r2SCAN+U predicts that MgNiSi$_2$O$_6$ (C2/c) has a max. atomic moment of 1.72 μB, a volume magnetization μ$_{0M}$ of 0.00 T and an E(lowest non-FM order) − E(FM) of -2 meV per magnetic atom.